Calculated properties

Task: estimate the r2SCAN + SOC result for MgY2Te4 (#12) (remark: The undoped crystal's own electrons and holes change the coefficient by 10 μV/K or more up to 10¹⁸ per cm³ at 900 K, and the second set's often at heavier doping and lower temperature too. Those values hang on the gap, and on giving electrons and holes the same relaxation time. r2SCAN usually makes a gap too narrow. HSE06 gives these bands a gap of 1.25 eV).
Answer: intrinsic S at 600 K -38 μV/K and intrinsic S at 900 K -30 μV/K